Simulation summary

Formula & Space group & Method & Result \\
\hline
C18H10Br2Cl4N2 & P21/c & r2SCAN+rVV10 & EFG V$_{zz}$ (N) -10.3 ×10²¹ V/m²; asymmetry parameter η of the N EFG tensor 0.23; modulus of the nitrogen nuclear quadrupole coupling e²Qq/h 5.10 MHz; N NQR frequency ν$_{NQR}$ (highest line) 4.12 MHz; EFG V$_{zz}$ (Br) 71.9 ×10²¹ V/m²; asymmetry parameter η of the Br EFG tensor 0.08 \\
Na$_3$LiFeH$_6$ & R$\bar{3}$m & DFT (r2SCAN) & EFG V$_{zz}$ (Na) -3.28 ×10²¹ V/m²; asymmetry parameter η of the Na EFG tensor 0.19; modulus of the sodium nuclear quadrupole coupling e²Qq/h 8.24 MHz; Na NQR frequency ν$_{NQR}$ (highest line) 4.14 MHz; EFG V$_{zz}$ (Li) -0.34 ×10²¹ V/m²; asymmetry parameter η of the Li EFG tensor 0.00 \\
Zn4Ga3Al & C2/m & DFT (r2SCAN) & EFG V$_{zz}$ (Al) 4.33 ×10²¹ V/m²; asymmetry parameter η of the Al EFG tensor 0.45; modulus of the aluminum nuclear quadrupole coupling e²Qq/h 15.4 MHz; Al NQR frequency ν$_{NQR}$ (highest line) 4.44 MHz \\
Sr$_2$SiS$_8$O$_{28}$ & P2$_1$/c & DFT (r2SCAN) & EFG V$_{zz}$ (Sr) 3.68 ×10²¹ V/m²; asymmetry parameter η of the Sr EFG tensor 0.75; modulus of the strontium nuclear quadrupole coupling e²Qq/h 27.1 MHz; Sr NQR frequency ν$_{NQR}$ (highest line) 4.31 MHz; EFG V$_{zz}$ (Si) 1.11 ×10²¹ V/m²; asymmetry parameter η of the Si EFG tensor 0.50 \\
Rb$_5$YO$_4$ & Pmmn & r2SCAN+rVV10 & EFG V$_{zz}$ (Y) 5.23 ×10²¹ V/m²; asymmetry parameter η of the Y EFG tensor 0.37 \\
ordered Zr$_{2.5}$Ti$_{0.5}$Ru$_2$ & P4/mmm & DFT (r2SCAN) & EFG V$_{zz}$ (Ti) 4.34 ×10²¹ V/m²; asymmetry parameter η of the Ti EFG tensor 0.00; modulus of the titanium nuclear quadrupole coupling e²Qq/h 25.9 MHz; Ti NQR frequency ν$_{NQR}$ (highest line) 5.56 MHz \\
CoPd$_4$Ag & P4/mmm & DFT (r2SCAN) & EFG V$_{zz}$ (Co) -4.85 ×10²¹ V/m²; asymmetry parameter η of the Co EFG tensor 0.00; modulus of the cobalt nuclear quadrupole coupling e²Qq/h 49.3 MHz; Co NQR frequency ν$_{NQR}$ (highest line) 10.6 MHz; EFG V$_{zz}$ (Ag) -1.45 ×10²¹ V/m²; asymmetry parameter η of the Ag EFG tensor 0.00 \\
C$_6$H$_5$F$_3$N$_2$OS & Pnma & r2SCAN+rVV10 & EFG V$_{zz}$ (O) -15.6 ×10²¹ V/m²; asymmetry parameter η of the O EFG tensor 0.30; modulus of the oxygen nuclear quadrupole coupling e²Qq/h 9.65 MHz; O NQR frequency ν$_{NQR}$ (highest line) 2.85 MHz; EFG V$_{zz}$ (S) 20.7 ×10²¹ V/m²; asymmetry parameter η of the S EFG tensor 0.93 \\
C$_{14}$H$_{12}$Br$_2$N$_8$O$_4$Pd & P$\bar{1}$ & r2SCAN+rVV10 & EFG V$_{zz}$ (Br) 39.5 ×10²¹ V/m²; asymmetry parameter η of the Br EFG tensor 0.07; modulus of the bromine nuclear quadrupole coupling e²Qq/h 295 MHz; Br NQR frequency ν$_{NQR}$ (highest line) 148 MHz \\
Cs$_2$HgSnI$_4$ & C2/m & r2SCAN+rVV10 & EFG V$_{zz}$ (Cs) 2.62 ×10²¹ V/m²; asymmetry parameter η of the Cs EFG tensor 0.63; modulus of the cesium nuclear quadrupole coupling e²Qq/h 0.217 MHz; Cs NQR frequency ν$_{NQR}$ (highest line) 0.045 MHz; EFG V$_{zz}$ (Sn) -4.74 ×10²¹ V/m²; asymmetry parameter η of the Sn EFG tensor 0.54 \\
Ca2Ag4In5 & Immm & DFT (r2SCAN) & EFG V$_{zz}$ (Ca) 1.98 ×10²¹ V/m²; asymmetry parameter η of the Ca EFG tensor 0.07; modulus of the calcium nuclear quadrupole coupling e²Qq/h 1.95 MHz; Ca NQR frequency ν$_{NQR}$ (highest line) 0.418 MHz; EFG V$_{zz}$ (Ag) -4.48 ×10²¹ V/m²; asymmetry parameter η of the Ag EFG tensor 0.49 \\
LaNiSiH & P4/nmm & DFT (r2SCAN) & EFG V$_{zz}$ (La) -0.53 ×10²¹ V/m²; asymmetry parameter η of the La EFG tensor 0.00; modulus of the lanthanum nuclear quadrupole coupling e²Qq/h 2.64 MHz; La NQR frequency ν$_{NQR}$ (highest line) 0.566 MHz; EFG V$_{zz}$ (Ni) -0.46 ×10²¹ V/m²; asymmetry parameter η of the Ni EFG tensor 0.00 \\
Ti$_5$AlTe$_2$ & I4/mcm & DFT (r2SCAN) & EFG V$_{zz}$ (Al) 0.46 ×10²¹ V/m²; asymmetry parameter η of the Al EFG tensor 0.00; modulus of the aluminum nuclear quadrupole coupling e²Qq/h 1.63 MHz; Al NQR frequency ν$_{NQR}$ (highest line) 0.490 MHz; EFG V$_{zz}$ (Te) 12.1 ×10²¹ V/m²; asymmetry parameter η of the Te EFG tensor 0.76 \\
Y$_6$MgSi$_2$Se$_{14}$ & P3 & DFT (r2SCAN) & EFG V$_{zz}$ (Mg) 0.114 ×10²¹ V/m²; asymmetry parameter η of the Mg EFG tensor 0.00; modulus of the magnesium nuclear quadrupole coupling e²Qq/h 0.549 MHz; Mg NQR frequency ν$_{NQR}$ (highest line) 0.165 MHz \\
Mo$_2$SbSe$_2$ & P2$_1$/m & DFT (r2SCAN) & EFG V$_{zz}$ (Sb) 30.8 ×10²¹ V/m²; asymmetry parameter η of the Sb EFG tensor 0.36; modulus of the antimony nuclear quadrupole coupling e²Qq/h 404 MHz; Sb NQR frequency ν$_{NQR}$ (highest line) 118 MHz \\
VPd$_5$Au$_2$ & Pbam & DFT (r2SCAN) & EFG V$_{zz}$ (V) -1.80 ×10²¹ V/m²; modulus of the vanadium nuclear quadrupole coupling e²Qq/h 2.27 MHz; V NQR frequency ν$_{NQR}$ (highest line) 0.484 MHz \\
ordered Cs$_{0.375}$Rb$_{0.5}$Na$_{0.125}$I & R$\bar{3}$m & r2SCAN+rVV10 & EFG V$_{zz}$ (Cs) 2.23 ×10²¹ V/m²; asymmetry parameter η of the Cs EFG tensor 0.62; modulus of the cesium nuclear quadrupole coupling e²Qq/h 0.185 MHz; Cs NQR frequency ν$_{NQR}$ (highest line) 0.038 MHz; EFG V$_{zz}$ (Na) -0.072 ×10²¹ V/m²; asymmetry parameter η of the Na EFG tensor 0.01 \\
YMnAl$_2$ & Cmcm & DFT (r2SCAN) & EFG V$_{zz}$ (Al) 1.86 ×10²¹ V/m²; asymmetry parameter η of the Al EFG tensor 0.09; modulus of the aluminum nuclear quadrupole coupling e²Qq/h 6.58 MHz; Al NQR frequency ν$_{NQR}$ (highest line) 1.97 MHz \\
Au$_6$Zn$_5$Sn & P2/m & DFT (r2SCAN) & EFG V$_{zz}$ (Sn) -7.55 ×10²¹ V/m²; asymmetry parameter η of the Sn EFG tensor 0.39 \\
Sr$_2$Au$_3$Al$_4$Si & P$\bar{4}$m2 & DFT (r2SCAN) & EFG V$_{zz}$ (Sr) 2.77 ×10²¹ V/m²; asymmetry parameter η of the Sr EFG tensor 0.78; modulus of the strontium nuclear quadrupole coupling e²Qq/h 20.4 MHz; Sr NQR frequency ν$_{NQR}$ (highest line) 3.23 MHz; EFG V$_{zz}$ (Si) -4.29 ×10²¹ V/m²; asymmetry parameter η of the Si EFG tensor 0.00 \\
K2NiSe2 & Immm & r2SCAN+rVV10 & EFG V$_{zz}$ (K) 2.06 ×10²¹ V/m²; asymmetry parameter η of the K EFG tensor 0.33; modulus of the potassium nuclear quadrupole coupling e²Qq/h 3.01 MHz; K NQR frequency ν$_{NQR}$ (highest line) 1.53 MHz; EFG V$_{zz}$ (Ni) -13.5 ×10²¹ V/m²; asymmetry parameter η of the Ni EFG tensor 0.01 \\
CsTa2S4 & Pnnm, #58 & r2SCAN+rVV10 & EFG V$_{zz}$ (Cs) -16.2 ×10²¹ V/m²; asymmetry parameter η of the Cs EFG tensor 0.36; modulus of the cesium nuclear quadrupole coupling e²Qq/h 1.34 MHz; Cs NQR frequency ν$_{NQR}$ (highest line) 0.284 MHz; EFG V$_{zz}$ (Ta) -9.21 ×10²¹ V/m²; asymmetry parameter η of the Ta EFG tensor 0.44 \\
Pd$_5$PtIn$_2$ & Pbam & DFT (r2SCAN) & EFG V$_{zz}$ (In) 0.44 ×10²¹ V/m²; asymmetry parameter η of the In EFG tensor 0.37; modulus of the indium nuclear quadrupole coupling e²Qq/h 8.17 MHz; In NQR frequency ν$_{NQR}$ (highest line) 1.35 MHz \\
GeIrS$_4$ & C2/m & r2SCAN+rVV10 & EFG V$_{zz}$ (Ge) -4.91 ×10²¹ V/m²; asymmetry parameter η of the Ge EFG tensor 0.59; modulus of the germanium nuclear quadrupole coupling e²Qq/h 23.2 MHz; Ge NQR frequency ν$_{NQR}$ (highest line) 3.76 MHz \\
FePd$_4$Pt$_3$ & Pmmn & DFT (r2SCAN) & EFG V$_{zz}$ (Fe) 0.50 ×10²¹ V/m² \\
Rb$_3$GdSb$_2$O$_6$ & P$\bar{3}$m1 & DFT (r2SCAN) & EFG V$_{zz}$ (Gd) -2.25 ×10²¹ V/m²; asymmetry parameter η of the Gd EFG tensor 0.00; modulus of the gadolinium nuclear quadrupole coupling e²Qq/h 69.1 MHz; Gd NQR frequency ν$_{NQR}$ (highest line) 34.6 MHz; EFG V$_{zz}$ (Sb) -30.3 ×10²¹ V/m²; asymmetry parameter η of the Sb EFG tensor 0.00 \\
La$_8$IrGa$_2$ & C2/m & DFT (r2SCAN) & EFG V$_{zz}$ (Ga) -3.27 ×10²¹ V/m²; asymmetry parameter η of the Ga EFG tensor 0.78; modulus of the gallium nuclear quadrupole coupling e²Qq/h 13.5 MHz; Ga NQR frequency ν$_{NQR}$ (highest line) 7.43 MHz \\
BaCaSnSb$_2$ & Cmc2$_1$ & r2SCAN+rVV10 & EFG V$_{zz}$ (Ba) 3.30 ×10²¹ V/m²; asymmetry parameter η of the Ba EFG tensor 0.56; modulus of the barium nuclear quadrupole coupling e²Qq/h 18.8 MHz; Ba NQR frequency ν$_{NQR}$ (highest line) 9.89 MHz; EFG V$_{zz}$ (Ca) -1.47 ×10²¹ V/m²; asymmetry parameter η of the Ca EFG tensor 0.65 \\
Dy2Pd2Pb & P4/mbm & DFT (r2SCAN) & EFG V$_{zz}$ (Pd) 11.3 ×10²¹ V/m²; asymmetry parameter η of the Pd EFG tensor 0.29; modulus of the palladium nuclear quadrupole coupling e²Qq/h 181 MHz; Pd NQR frequency ν$_{NQR}$ (highest line) 53.4 MHz; EFG V$_{zz}$ (Pb) 21.0 ×10²¹ V/m²; asymmetry parameter η of the Pb EFG tensor 0.00 \\
Rb$_6$Mn$_2$CrCl$_{12}$ & I4/mmm & r2SCAN+U+rVV10 & EFG V$_{zz}$ (Mn) -1.13 ×10²¹ V/m²; asymmetry parameter η of the Mn EFG tensor 0.00; modulus of the manganese nuclear quadrupole coupling e²Qq/h 9.02 MHz; Mn NQR frequency ν$_{NQR}$ (highest line) 2.71 MHz; EFG V$_{zz}$ (Cr) 5.05 ×10²¹ V/m²; asymmetry parameter η of the Cr EFG tensor 0.00 \\
HfNbCu & P4/nmm & DFT (r2SCAN) & EFG V$_{zz}$ (Hf) 4.89 ×10²¹ V/m²; asymmetry parameter η of the Hf EFG tensor 0.00; modulus of the hafnium nuclear quadrupole coupling e²Qq/h 399 MHz; Hf NQR frequency ν$_{NQR}$ (highest line) 85.4 MHz; EFG V$_{zz}$ (Nb) 5.05 ×10²¹ V/m²; asymmetry parameter η of the Nb EFG tensor 0.00 \\
TlSrVO$_4$ & P2$_1$2$_1$2$_1$ & DFT (r2SCAN) & EFG V$_{zz}$ (V) 2.50 ×10²¹ V/m²; asymmetry parameter η of the V EFG tensor 0.70; modulus of the vanadium nuclear quadrupole coupling e²Qq/h 3.14 MHz; V NQR frequency ν$_{NQR}$ (highest line) 0.638 MHz \\